Simulation summary

Task: estimate the r2SCAN+SOC result for PdBaN (P4_2/mmc, #131).
Answer: calculated energy gap 0.0 eV

Task: estimate the r2SCAN result for Au4Pt2La3 (C2/m, #12).
Answer: Pt–Au nearest-neighbor distance 2.74 Å and La–Pt nearest-neighbor distance 3.06 Å